orthorhombic nickel palladium sulfide (Ni2PdS4) in #65, at 12 GPa / DFT (PBEsol) / average DOS within approximately ±0.2 eV of the Fermi level: 0.551 states/eV per atom
In4SeS in Amm2 / hybrid DFT (HSE06) / average DOS within approximately ±0.2 eV of the Fermi level: 0.174 states/eV per atom